{"formula": "C18H8N4O2", "sg": "C2/m", "xc": "HSE06+D3(BJ)", "calculated Eg [eV]": 2.81}
{"formula": "amorphous Zn65W20Ga15 oxide", "xc": "r2SCAN+rVV10", "remark": "a learned potential made the glass; this method failed its lab check; its conductivities tend to be low", "diffuson thermal conductivity (Allen-Feldman) at 300 K [W/(m K)]": 0.615, "thermal diffusivity coefficient at 300 K [mm²/s]": 0.253}
{"formula": "PbSeS (S fraction 0.622)", "sg": "Fm-3m", "case": "randomly substituted solid solution", "xc": "r2SCAN+rVV10", "enthalpy of formation [eV/atom]": -0.67}
{"formula": "Li3NbO4", "sg": "P2/c", "case": "interstitial O, in the growth that favours it most", "xc": "r2SCAN with HSE06 band edges", "energy of formation for net charge +4 with the electron chemical potential at the VBM [eV]": -0.35, "energy of formation for net charge +3 with the electron chemical potential at the VBM [eV]": -0.20, "energy of formation for net charge +2 with the electron chemical potential at the VBM [eV]": 0.34, "energy of formation for net charge +1 with the electron chemical potential at the VBM [eV]": 1.26, "energy of formation for net charge 0 with the electron chemical potential at the VBM [eV]": 2.51, "energy of formation for net charge -1 with the electron chemical potential at the VBM [eV]": 6.55}
{"formula": "Ni4HfSc2Ge4", "sg": "Immm", "xc": "r2SCAN meta-GGA", "elastic stiffness C11 [GPa]": 262, "elastic stiffness C12 [GPa]": 103, "elastic stiffness C13 [GPa]": 82.5, "elastic stiffness C22 [GPa]": 267, "elastic stiffness C23 [GPa]": 79.1, "elastic stiffness C33 [GPa]": 290}
{"formula": "Rh3VMg2", "sg": "P4/mmm", "xc": "r2SCAN meta-GGA", "free-carrier plasma energy without interband screening [eV]": 3.15, "lowest unscreened intraband plasma energy over electric-field directions [eV]": 2.16, "ħω of the lowest plasmon [eV]": 13.49, "plasmonic FOM (−Re ε/Im ε) at 633 nm": 0.01, "solar absorptivity of the opaque material [%]": 39, "visible light transmittance of a 10 nm film [%]": 20}
{"formula": "ZrBi2CaO6", "sg": "R3", "case": "hole transport", "xc": "r2SCAN with spin–orbit coupling", "remark": "The holes are so heavy that they may hop rather than move in bands, which the calculation assumes", "thermopower at 900 K for a doping level of 1e+18 cm⁻³ [μV K⁻¹]": 862, "thermopower at 900 K for a doping level of 1e+19 cm⁻³ [μV K⁻¹]": 664, "thermopower at 900 K for a doping level of 1e+20 cm⁻³ [μV K⁻¹]": 466, "thermopower at 900 K for a doping level of 1e+21 cm⁻³ [μV K⁻¹]": 267}
{"formula": "AlHfMn2", "sg": "Fm-3m", "xc": "r2SCAN meta-GGA", "absolute value of the spin moment μS at the Mn site (SOC included) [μB]": 3.16, "absolute value of the spin moment μS at the Hf site (SOC included) [μB]": 0.46, "total spin mag. moment incl. SO coupling [μB per formula unit]": 5.40}
{"formula": "Tb5Sm2Nd", "sg": "Pbam", "xc": "r2SCAN meta-GGA", "remark": "4f levels left out", "calculated Eg [eV]": 0.00}
{"formula": "AlSr2Si2O6N", "sg": "P-421m", "case": "(001) facet", "xc": "band alignment in G0W0 (on r2SCAN's bands)", "G0W0 ionization potential of the most stable surface [eV]": 4.14, "depth of the G0W0 conduction band minimum below the vacuum level at the most stable surface [eV]": -2.62}
{"formula": "TaRuAgO5", "sg": "Imma", "xc": "r2SCAN meta-GGA", "atomic volume [Å³/atom]": 12.1}
{"formula": "HgGe3Si4As2", "sg": "C2", "case": "temperature: 300", "xc": "self-consistent phonons (a learned potential corrected by r2SCAN+rVV10, on DFT's structure as the potential relaxed it when warm)", "SCPH lowest static phonon frequency of the superlattice at 300 K with an interatomic potential corrected to the r2SCAN level [cm⁻¹]": 38, "static-limit frequency of the lowest-lying mode that doubles the unit cell, from SCPH at 300 K with a machine-learned potential corrected to the r2SCAN level [cm⁻¹]": 41, "static-limit frequency of the softest q = 0 optical phonon at 300 K from SCPH with a machine-learned force field corrected to r²SCAN [cm⁻¹]": 60, "static frequency of the softest zone-centre optic mode, when that mode is polar, from SCPH at 300 K using an r²SCAN-corrected interatomic potential [cm⁻¹]": 60, "lattice anharmonicity σ at 300 K calculated by SCPH with an r2SCAN+rVV10-corrected machine-learning force field": 0.18, "volume at 300 K from SCPH with an r2SCAN-corrected machine-learned potential [Å³/atom]": 22.38}
{"formula": "PbSrBa", "sg": "Pnma", "xc": "r2SCAN meta-GGA", "hull distance [meV per atom]": 0.0, "cohesive energy (E_coh) [eV/atom]": 2.97, "crystallographic density Dx [g/cm^3]": 5.64, "energy of formation including the spin-orbit interaction [eV/atom]": -0.775}
{"formula": "SnCdPb2Te4", "sg": "R-3m", "xc": "SevenNet-l3i5 (machine-learned potential)", "atomic volume [Å³/atom]": 33.0}
{"formula": "CuTi3C", "sg": "Cmcm", "xc": "r2SCAN meta-GGA", "ε1 at 633 nm": -1.5, "imaginary permittivity ε″ at 633 nm": 13}
{"formula": "Zn4Au2Sr", "sg": "P42/mnm", "xc": "r2SCAN meta-GGA", "interband imaginary permittivity ε″ at 0.5 eV": 74, "interband imaginary permittivity ε″ at 0.75 eV": 58, "interband imaginary permittivity ε″ at 1 eV": 38, "interband imaginary permittivity ε″ at 1.25 eV": 26, "interband imaginary permittivity ε″ at 1.5 eV": 24, "interband imaginary permittivity ε″ at 2 eV": 20}